Calculated properties

1. CsHoMnCl6 (P312): r2SCAN+U+rVV10 M_tot (excl. 4f) 5 μB per formula unit, magnetization excluding 4f moments 0.20 T